InP(111)B on a La2O2S(0001) substrate by r2SCAN+rVV10 => work of separation 0.839 J/m², shortest distance across 2.04 Å, interface dipole 0.590 eV